Computed values

Br3H3S3Ti2Zr (Cm)
functional: DFT-LDA
cell volume V (Z = 2): 368.5 Å³
volume per atom: 15.35 Å³

wurtzite AlSb (P63mc)
functional: r2SCAN meta-GGA
unit cell volume (4 atoms): 118.2 Å³

NaBH4 (P42/nmc)
functional: vdW-DF-cx
volume of the conventional unit cell (Z = 2): 109.7 Å³

ZrTiO4 (C2/m)
functional: SevenNet-0 (machine-learned potential)
unit cell volume (24 atoms): 319.6 Å³

Bi3In4Sb (P-43m)
functional: rSCAN
volume of the conventional unit cell (Z = 1): 303.0 Å³

La2NiRu (Pm-3m)
functional: r2SCAN meta-GGA
cell volume (16 atoms): 355.2 Å³
volume per atom: 22.20 Å³

AlCOW (P3m1)
functional: LAK
unit cell volume: 47.49 Å³
number of atoms in the cell: 4

Be3F9NiRb (P-6c2)
functional: PBE+U
cell volume: 383.9 Å³
number of atoms in the cell: 28
volume per atom: 13.71 Å³

Ba4Bi2O9 (P63/mmc)
functional: r2SCAN meta-GGA
cell volume V (Z = 2): 566.4 Å³

CGe2PbSi6 (Cm)
functional: PET-MAD-S 1.6 (machine-learned potential)
unit-cell volume (20 atoms): 393.3 Å³

wurtzite zinc selenide
functional: r2SCAN meta-GGA
unit cell volume (Z = 2): 90.98 Å³

AlLiSe4Sn (Imma)
functional: SevenNet-0 (machine-learned potential)
unit cell volume: 664.2 Å³
number of atoms in the cell: 28
volume per atom: 23.72 Å³

Sc2Ti2BiSb (Cmmm)
functional: DFT (PBEsol)
unit cell volume (Z = 4): 500.3 Å³
volume per atom: 20.84 Å³

Cu2GeHgS2Te2 (C2)
functional: PET-OMat-S (machine-learned potential)
volume of the conventional unit cell (16 atoms): 394.3 Å³
volume per atom: 24.64 Å³

BrF2IRb2 (Cmcm)
functional: DFT (PBEsol)
volume of the unit cell: 667.4 Å³
number of atoms in the cell: 24

BiS2Zr (C2/c)
functional: r2SCAN meta-GGA
unit cell volume (16 atoms): 392.8 Å³
volume per atom: 24.55 Å³

Ge19Sb4I4 (P-43n)
functional: HSEsol
unit-cell volume: 1268 Å³
number of formula units Z: 2

B1 silicon carbide
functional: r2SCAN meta-GGA
unit-cell volume: 65.37 Å³
number of formula units Z: 4

Pb2Cd2S3Se (R-3m)
functional: DFT (PBEsol)
volume of the conventional unit cell (hexagonal axes): 554.4 Å³
number of formula units Z: 3
volume per atom: 23.10 Å³

BaAlGe (P-6m2)
functional: WC
volume of the conventional unit cell (Z = 1): 83.17 Å³

Ca7Pd3 (P6_3mc)
functional: r2SCAN meta-GGA
volume of the conventional unit cell (20 atoms): 590.8 Å³
volume per atom: 29.54 Å³

Zr3Nb2MoN6 (P3m1)
functional: r²SCAN+SOC
volume of the conventional unit cell (Z = 1): 134.4 Å³
volume per atom: 11.20 Å³

rhombohedral barium titanate (R3m)
functional: optB88-vdW
cell volume (hexagonal axes, 15 atoms): 198.1 Å³
volume per atom: 13.21 Å³

LaN2 (Fm-3m)
functional: r2SCAN meta-GGA
unit cell volume: 198.8 Å³
number of formula units Z: 4